Simulation summary

SrSiN2 (Cmce) by r²SCAN => conduction-band effective mass 0.70 mₑ
CsAsH (No. 12) by HSE => conduction-band effective mass 0.44 mₑ
LiCdBO3 (P-6) by r²SCAN => conduction-band effective mass 0.50 mₑ
S (No. 63), P = 1.5 GPa by vdW-DF2 => conduction-band effective mass 0.29 mₑ
Cd2Zn2S3Se (No. 160) by r²SCAN => conduction-band effective mass 0.16 mₑ
SmBi2O4Br (No. 123) by r²SCAN => conduction-band effective mass 0.28 mₑ
BeCd3STe3 (No. 160) by HSE => conduction-band effective mass 0.16 mₑ
TlSb5S8 (Pc) by r2SCAN+rVV10 => conduction-band effective mass 1.60 mₑ